Within DFT (PBEsol), NiPd3Ge4 in Cc, monoclinic is found to have a unit cell volume of 486.2 Å³ and a number of formula units Z of 4.
Within DFT (PBEsol), MgPbSe2 in Pmn2_1, orthorhombic is found to have a cell volume V of 209.3 Å³ and a number of atoms in the cell of 8.
RbZnPuTe3 in Cmcm, orthorhombic was studied in r2SCAN+rVV10, where its unit cell volume equals 835.7 Å³ and its number of atoms in the cell equals 24.
Au5S2Br in Imma, orthorhombic was studied in r2SCAN+rVV10, where its unit-cell volume equals 843.5 Å³, its number of atoms in the cell equals 32 and its volume per atom equals 26.36 Å³.
LiGaSTe in Cc, monoclinic was studied in vdW-DF3-opt1, where its cell volume (16 atoms) equals 387.1 Å³.
Within rigid-ion Morse (force field), ordered Zr0.5Ti0.5O2 in Pmmm, orthorhombic is found to have a volume of the conventional unit cell (12 atoms) of 141.0 Å³.
GaNpSn2Br8 in P2/m, monoclinic was studied in r2SCAN+rVV10, where its unit-cell volume equals 416.8 Å³ and its number of atoms in the cell equals 12.
Ce3VO6 in P21/c was studied in r2SCAN+U, where its unit cell volume (Z = 2) equals 282.0 Å³.
ScMo2Al2In2 in Imm2 was studied in HISS, where its volume of the unit cell equals 251.8 Å³ and its number of formula units Z equals 2.
La7In in Fm-3m, cubic was studied in r2SCAN meta-GGA, where its conventional cell volume (32 atoms) equals 1092 Å³ and its volume per atom equals 34.13 Å³.
MnIr8As23 in Pm, monoclinic was studied in r2SCAN meta-GGA, where its cell volume V (Z = 1) equals 618.6 Å³.
Within HSE06 hybrid DFT, wurtzite InP is found to have a unit cell volume (4 atoms) of 102.6 Å³.
Within Stillinger-Weber (force field), HgZn3S3Te in Cm, monoclinic is found to have a cell volume of 367.6 Å³ and a number of formula units Z of 2.
Within DFT-LDA, Kr in P63/mmc is found to have a conventional cell volume of 75.09 Å³ and a number of atoms in the cell of 2.
Within r2SCAN meta-GGA, In8Pb2Sn in P-3m1, trigonal is found to have a conventional cell volume of 301.6 Å³ and a number of formula units Z of 1.
TiNi in Pnma was studied in optB88-vdW, where its volume of the unit cell (Z = 4) equals 108.7 Å³.
NdOsSi3 in I4mm, tetragonal was studied in r2SCAN meta-GGA, where its unit cell volume (Z = 2) equals 178.8 Å³ and its volume per atom equals 17.88 Å³.
Within DFT (PBEsol), MgHg2S3 in Cmc21 is found to have a volume of the unit cell (Z = 4) of 584.2 Å³ and a volume per atom of 24.34 Å³.
PtTe2 in P-3m1 was studied in r2SCAN+D4, where its volume of the unit cell equals 75.42 Å³, its number of formula units Z equals 1 and its volume per atom equals 25.14 Å³.
Within r2SCAN meta-GGA, HfTaCr4 in F-43m is found to have a volume of the unit cell of 338.6 Å³ and a number of formula units Z of 4.
Within HSE06 hybrid DFT, LaScTa2(PO4)4(SO4)2 in P1, triclinic is found to have a unit cell volume of 510.7 Å³ and a number of formula units Z of 1.
Within GFN1-xTB (tight binding), SnSi5C6 in Cm, monoclinic is found to have a cell volume of 277.1 Å³ and a number of atoms in the cell of 24.
Within HSE06 hybrid DFT, Cs3K3Ge4O in P63mc is found to have a unit cell volume of 776.6 Å³, a number of atoms in the cell of 22 and a volume per atom of 35.30 Å³.
Hf2ZrTiO8 in P2, monoclinic was studied in DFT (PBEsol), where its unit cell volume equals 159.2 Å³ and its number of atoms in the cell equals 12.